Calculated properties

Task: estimate the r2SCAN result for TlPd2TiO5 (P4mm).
Answer: unit cell volume (9 atoms) 124.9 Å³

Task: estimate the r2SCAN result for Al4 Ti2 Y1 (I4/mmm).
Answer: unit cell volume (Z = 2) 256.3 Å³

Q: What does r2SCAN give for Al1 Ca2 O6 Sb1 (R-3)?
A: The unit cell volume (hexagonal axes, 30 atoms) is 331.5 Å³.

Q: What does HSE06 give for Mo3 Nb5 (P4/mmm)?
A: The unit cell volume is 134.3 Å³, the number of atoms in the cell is 8 and the volume per atom is 16.78 Å³.

Q: What does PET-OMAD-S (machine-learned potential) give for Ag1 Al2 Li1 Te4 (I-4)?
A: The unit cell volume (16 atoms) is 473.8 Å³ and the volume per atom is 29.62 Å³.

Task: estimate the PBEsol result for Sb1 Ti1 V2 (Ama2).
Answer: unit cell volume 244.6 Å³ and number of formula units Z 4

Q: What does r2SCAN give for BaZrF6 (barium hexafluorozirconate) (Fm-3m)?
A: The unit cell volume (32 atoms) is 786.6 Å³.

Q: What does PBEsol give for C1 N2 Ti1 W2 (P-6m2)?
A: The unit cell volume is 59.70 Å³ and the number of formula units Z is 1.

Task: estimate the MACE-MPA-0 (machine-learned potential) result for Co1 Ir2 W1 (Ama2).
Answer: unit cell volume (Z = 4) 220.6 Å³

Task: estimate the r2SCAN result for Ge1 O4 U1 (I41/a).
Answer: unit cell volume (24 atoms) 290.5 Å³

Q: What does r2SCAN+rVV10 give for Fe2 Ta1 Ti5 (P-4m2)?
A: The unit cell volume (8 atoms) is 118.2 Å³.

Q: What does r2SCAN+D3(BJ) give for Hf1 Pt1 Se3 Te1 (P1)?
A: The unit cell volume (6 atoms) is 151.6 Å³.